Simulation summary

Sr2BiIrO6(111) surface (P2_1/c), terminated by O over O; r²SCAN; surface energy per unit area: 0.8 J m-2
CaMg6Zn6 (Immm); r²SCAN; calcium 3d density of states at the Fermi energy per eV per calcium atom: 0.74; zinc 3d density of states at the Fermi energy per eV per zinc atom: 0.006